Simulation summary

| crystal | space group | method | result |
|---|---|---|---|
| Ge1 Si3 | C2/m, no. 12 | r²SCAN+rVV10 | unit cell volume 329.8 Å³; number of atoms in the cell 16 |
| Fr1 I2 K1 | R$\bar{3}$m, no. 166 | PET-MAD-S 1.6 (machine-learned potential) | unit cell volume (hexagonal axes, Z = 3) 643.0 Å³ |
| Al1 Ir1 Mg1 Zr1 | F$\bar{4}$3m, no. 216 | SG4 | unit cell volume 261.5 Å³; number of atoms in the cell 16 |
| monoclinic Cu$_{2}$GeS$_{3}$ | - | BEEF-vdW | volume of the unit cell 465.1 Å³; number of formula units Z 4; volume per atom 19.38 Å³ |
| cementite (Fe$_{3}$C) | Pnma, no. 62 | rev-vdW-DF2 | unit cell volume 148.2 Å³; number of formula units Z 4 |
| cubic Laves phase LaIr$_{2}$ | - | r²SCAN | unit cell volume (Z = 8) 457.9 Å³ |
| K2LiCoF6 | Fm-3m | r²SCAN+rVV10 | cell volume V 470.0 Å³; number of formula units Z 4; volume per atom 11.75 Å³ |
| K1 Li1 S2 Zn1 | I$\bar{4}$m2, no. 119 | HSE | volume of the unit cell (Z = 2) 208.7 Å³ |
| Hg1 Se1 Sn1 | Cmme, no. 67 | rev-vdW-DF2 | volume of the unit cell (12 atoms) 326.6 Å³ |
| Hg1 Se2 Te1 Zn2 | Cm, no. 8 | r²SCAN+rVV10 | volume of the conventional unit cell (Z = 2) 315.2 Å³ |
| Br1 I5 Mn1 Rb2 | I4mm, no. 107 | SevenNet-l3i5 (machine-learned potential) | conventional cell volume (18 atoms) 713.5 Å³; volume per atom 39.64 Å³ |
| Rh2O3(II)-type Ga$_{2}$O$_{3}$ | - | SevenNet-l3i5 (machine-learned potential) | unit cell volume (20 atoms) 196.3 Å³; volume per atom 9.815 Å³ |
| Ag1 K5 P2 | P6$_{3}$/mmc, no. 194 | r²SCAN | unit cell volume 523.4 Å³; number of atoms in the cell 16 |
| Cd7 Cr1 Hg8 S8 Te8 | P1, no. 1 | r²SCAN+rVV10 | unit cell volume (Z = 1) 939.5 Å³ |
| Au1 Co1 Cu1 Sn3 | P$\bar{3}$m1, no. 164 | MACE-MPA-0 (machine-learned potential) | cell volume (Z = 2) 237.1 Å³ |
| Bi1 Cu1 Sn1 | F$\bar{4}$3m, no. 216 | GGA-PBEsol | cell volume 284.6 Å³; number of formula units Z 4; volume per atom 23.72 Å³ |
| Nb1 S2 | P6$_{3}$/mmc, no. 194 | HSE06+D3(BJ) | cell volume V (Z = 4) 211.2 Å³; volume per atom 17.60 Å³ |
| Al5P3Sb2 | R3m | GGA-PBE | cell volume V (hexagonal axes) 729.2 Å³; number of formula units Z 3; volume per atom 24.31 Å³ |
| Se2 Zr3 | I4/mmm, no. 139 | rVV10 | unit cell volume 225.2 Å³; number of formula units Z 2 |
| Mo1 Na1 O2 | P$\bar{1}$, no. 2 | r²SCAN+U | unit-cell volume (Z = 4) 169.0 Å³ |
| Cu2CdPbTe4 | I-42m | r²SCAN | cell volume 498.3 Å³; number of atoms in the cell 16; volume per atom 31.14 Å³ |
| Ca11Bi2O11 | I4/mmm | rev-vdW-DF2 | unit-cell volume 745.4 Å³; number of formula units Z 2; volume per atom 15.53 Å³ |
| Mg1 O3 Zn2 | P3m1, no. 156 | r²SCAN | volume of the unit cell 141.7 Å³; number of formula units Z 2 |
| Mn1 O6 Sr2 Te1 | R$\bar{3}$, no. 148 | r²SCAN+U | conventional cell volume (hexagonal axes, Z = 3) 390.9 Å³ |